MoSi3 in P42/mnm was studied in r2SCAN, where its unit cell volume (Z = 4) equals 275.2 Å³. Within r2SCAN+rVV10, monoclinic K4Pb3Bi3Se10 in C2/m, no. 12 is found to have a unit cell volume of 1186 Å³ and a number of formula units Z of 2.